- tetragonal MgZr<sub>5</sub>Ru<sub>4</sub> (P4/mmm, no. 123): r²SCAN average volume of magnesium atoms by Bader partitioning 7.3 Å3, average volume of zirconium atoms by Bader partitioning 15.6 Å3, average volume of ruthenium atoms by Bader partitioning 22.6 Å3
- beta1-Cu<sub>3</sub>Al: r²SCAN average volume of copper atoms by Bader partitioning 13.7 Å3, average volume of aluminum atoms by Bader partitioning 7.2 Å3
- monoclinic C<sub>5</sub>H<sub>12</sub>ClN (P2<sub>1</sub>/c, no. 14): r2SCAN+rVV10 average volume of carbon atoms by Bader partitioning 10.1 Å3, average volume of hydrogen atoms by Bader partitioning 5.7 Å3, average volume of nitrogen atoms by Bader partitioning 12.6 Å3, average volume of chlorine atoms by Bader partitioning 33.6 Å3
- monoclinic TiFePt<sub>3</sub> (C2/c, no. 15): r²SCAN average volume of titanium atoms by Bader partitioning 8.9 Å3, average volume of iron atoms by Bader partitioning 10.6 Å3, average volume of platinum atoms by Bader partitioning 18.1 Å3
- tetragonal Sr<sub>2</sub>Pd<sub>3</sub>AuZn<sub>4</sub> (P-4m2, no. 115): r²SCAN average volume of strontium atoms by Bader partitioning 18.8 Å3, average volume of palladium atoms by Bader partitioning 24.3 Å3, average volume of gold atoms by Bader partitioning 25.3 Å3, average volume of zinc atoms by Bader partitioning 16.3 Å3
- C12H10Br3N3O2 (P-1): r2SCAN+rVV10 average volume of carbon atoms by Bader partitioning 9.2 Å3, average volume of hydrogen atoms by Bader partitioning 4.2 Å3, average volume of oxygen atoms by Bader partitioning 19.7 Å3, average volume of nitrogen atoms by Bader partitioning 13.2 Å3, average volume of bromine atoms by Bader partitioning 34.7 Å3
- hexagonal CsPtO<sub>3</sub> (P6<sub>3</sub>/mmc, no. 194): r²SCAN average volume of cesium atoms by Bader partitioning 35.7 Å3, average volume of platinum atoms by Bader partitioning 12.7 Å3, average volume of oxygen atoms by Bader partitioning 15.3 Å3
- orthorhombic NiPdAuIn (Pmmm, no. 47): r²SCAN average volume of nickel atoms by Bader partitioning 12.4 Å3, average volume of palladium atoms by Bader partitioning 16.3 Å3, average volume of gold atoms by Bader partitioning 18.9 Å3, average volume of indium atoms by Bader partitioning 14.6 Å3
- tetragonal CmSi<sub>2</sub> (I4<sub>1</sub>/amd, no. 141): r²SCAN average QTAIM atomic volume of Cm 20.1 Å3, average volume of silicon atoms by Bader partitioning 19.0 Å3
- CaPdGa4 (Pmma): r²SCAN average volume of calcium atoms by Bader partitioning 14.0 Å3, average volume of palladium atoms by Bader partitioning 20.4 Å3, average volume of gallium atoms by Bader partitioning 19.3 Å3
- cubic Rb<sub>2</sub>LiErCl<sub>6</sub> (Fm-3m, no. 225): r2SCAN+rVV10 average volume of rubidium atoms by Bader partitioning 28.4 Å3, average volume of lithium atoms by Bader partitioning 3.5 Å3, average volume of erbium atoms by Bader partitioning 13.7 Å3, average volume of chlorine atoms by Bader partitioning 31.8 Å3
- K2CrCl3F (Immm): r2SCAN+U average volume of potassium atoms by Bader partitioning 20.8 Å3, average volume of chromium atoms by Bader partitioning 10.9 Å3, average volume of chlorine atoms by Bader partitioning 32.4 Å3, average volume of fluorine atoms by Bader partitioning 15.0 Å3
- monoclinic AgIrF<sub>5</sub> (C2/c, no. 15): r²SCAN average volume of silver atoms by Bader partitioning 20.0 Å3, average volume of iridium atoms by Bader partitioning 12.5 Å3, average volume of fluorine atoms by Bader partitioning 14.1 Å3
- hexagonal Ru<sub>6</sub>ZnP<sub>4</sub> (P-6m2, no. 187): r²SCAN average volume of ruthenium atoms by Bader partitioning 14.1 Å3, average volume of zinc atoms by Bader partitioning 12.2 Å3, average volume of phosphorus atoms by Bader partitioning 12.8 Å3
- trigonal Mg<sub>4</sub>HfIn<sub>7</sub> (P-3m1, no. 164): r²SCAN average volume of magnesium atoms by Bader partitioning 8.7 Å3, average volume of hafnium atoms by Bader partitioning 20.7 Å3, average volume of indium atoms by Bader partitioning 32.1 Å3
- monoclinic Ra<sub>2</sub>OsO<sub>5</sub>(OH) (Cm, no. 8): r²SCAN average volume of radium atoms by Bader partitioning 26.6 Å3, average volume of osmium atoms by Bader partitioning 9.5 Å3, average volume of oxygen atoms by Bader partitioning 14.9 Å3, average volume of hydrogen atoms by Bader partitioning 2.7 Å3
- tetragonal Y<sub>4</sub>Ru<sub>3</sub>Rh (P4/mmm, no. 123): r²SCAN average volume of yttrium atoms by Bader partitioning 14.3 Å3, average volume of ruthenium atoms by Bader partitioning 24.9 Å3, average volume of rhodium atoms by Bader partitioning 24.7 Å3
- monoclinic Ti<sub>4</sub>CO<sub>5</sub> (C2/m, no. 12): r2SCAN+U average volume of titanium atoms by Bader partitioning 7.6 Å3, average volume of carbon atoms by Bader partitioning 12.2 Å3, average volume of oxygen atoms by Bader partitioning 13.4 Å3
- rhombohedral Hf<sub>4</sub>AuC<sub>2</sub>N (R-3m, no. 166): r²SCAN average volume of hafnium atoms by Bader partitioning 12.0 Å3, average volume of gold atoms by Bader partitioning 25.4 Å3, average volume of carbon atoms by Bader partitioning 13.8 Å3, average volume of nitrogen atoms by Bader partitioning 12.7 Å3
- monoclinic Sr<sub>3</sub>Pd<sub>2</sub>Cu<sub>4</sub> (C2/m, no. 12): r²SCAN average volume of strontium atoms by Bader partitioning 19.4 Å3, average volume of palladium atoms by Bader partitioning 28.3 Å3, average volume of copper atoms by Bader partitioning 21.7 Å3
- orthorhombic ZnFeSiO<sub>4</sub> (Cmcm, no. 63): r2SCAN+U average volume of zinc atoms by Bader partitioning 10.2 Å3, average volume of iron atoms by Bader partitioning 9.5 Å3, average volume of silicon atoms by Bader partitioning 2.8 Å3, average volume of oxygen atoms by Bader partitioning 13.1 Å3
- tetragonal InGa<sub>2</sub>Al<sub>2</sub> (P4/mbm, no. 127): r²SCAN average volume of indium atoms by Bader partitioning 23.2 Å3, average volume of gallium atoms by Bader partitioning 21.0 Å3, average volume of aluminum atoms by Bader partitioning 14.8 Å3
- monoclinic Y<sub>2</sub>Mg<sub>3</sub>Pd<sub>2</sub> (C2/m, no. 12): r²SCAN average volume of yttrium atoms by Bader partitioning 17.8 Å3, average volume of magnesium atoms by Bader partitioning 14.9 Å3, average volume of palladium atoms by Bader partitioning 37.9 Å3
- orthorhombic CoPd<sub>2</sub> (Immm, no. 71): r²SCAN average volume of cobalt atoms by Bader partitioning 11.0 Å3, average volume of palladium atoms by Bader partitioning 15.3 Å3
- tetragonal CaHf<sub>2</sub>Pd<sub>9</sub> (P4/mmm, no. 123): r²SCAN average volume of calcium atoms by Bader partitioning 11.4 Å3, average volume of hafnium atoms by Bader partitioning 12.4 Å3, average volume of palladium atoms by Bader partitioning 17.6 Å3
- orthorhombic CaZnAl (Imm2, no. 44): r²SCAN average volume of calcium atoms by Bader partitioning 14.6 Å3, average volume of zinc atoms by Bader partitioning 27.0 Å3, average volume of aluminum atoms by Bader partitioning 23.2 Å3
- Cu2GeTe2Se (Imm2): r2SCAN+rVV10 average volume of copper atoms by Bader partitioning 16.1 Å3, average volume of germanium atoms by Bader partitioning 20.0 Å3, average volume of tellurium atoms by Bader partitioning 33.8 Å3, average volume of selenium atoms by Bader partitioning 27.9 Å3
- monoclinic Pb<sub>3</sub>Zr<sub>2</sub>TiO<sub>9</sub> (Cm, no. 8): r²SCAN average volume of lead atoms by Bader partitioning 21.1 Å3, average volume of zirconium atoms by Bader partitioning 10.0 Å3, average volume of titanium atoms by Bader partitioning 7.3 Å3, average volume of oxygen atoms by Bader partitioning 13.5 Å3
- La4PdIn (F-43m): r²SCAN average volume of lanthanum atoms by Bader partitioning 30.2 Å3, average volume of palladium atoms by Bader partitioning 31.9 Å3, average volume of indium atoms by Bader partitioning 35.1 Å3
- monoclinic Ca<sub>2</sub>OClF (C2/m, no. 12): r²SCAN average volume of calcium atoms by Bader partitioning 13.0 Å3, average volume of oxygen atoms by Bader partitioning 19.1 Å3, average volume of chlorine atoms by Bader partitioning 32.9 Å3, average volume of fluorine atoms by Bader partitioning 15.0 Å3
- solongoite Ca<sub>2</sub>[B<sub>3</sub>O<sub>4</sub>(OH)<sub>4</sub>]Cl: r²SCAN average volume of calcium atoms by Bader partitioning 11.9 Å3, average volume of hydrogen atoms by Bader partitioning 2.1 Å3, average volume of boron atoms by Bader partitioning 1.3 Å3, average volume of oxygen atoms by Bader partitioning 14.4 Å3, average volume of chlorine atoms by Bader partitioning 28.8 Å3
- monoclinic Gd<sub>2</sub>GeO<sub>5</sub> (P2<sub>1</sub>/c, no. 14): r²SCAN average volume of gadolinium atoms by Bader partitioning 14.5 Å3, average volume of germanium atoms by Bader partitioning 8.1 Å3, average volume of oxygen atoms by Bader partitioning 14.5 Å3